Formula  Symmetry  System  Functional  Remark  Seebeck coefficient α for a doping density of 1e+18/cm³ at 300 K [μV K⁻¹]  Seebeck coefficient α for a doping density of 1e+19/cm³ at 300 K [μV K⁻¹]  Seebeck coefficient α for a doping density of 1e+20/cm³ at 300 K [μV K⁻¹]  Seebeck coefficient α for a doping density of 1e+21/cm³ at 300 K [μV K⁻¹]
BaSnS₃  Pnma, No. 62  n-type carriers  r²SCAN + spin-orbit coupling  The undoped crystal's own electrons and holes change the coefficient by 10 μV/K or more up to 10¹⁸ per cm³ at 900 K, and the second set's often at heavier doping and lower temperature too. Those values hang on the gap, and on giving electrons and holes the same relaxation time. r2SCAN usually makes a gap too narrow  -550  -353  -166  -26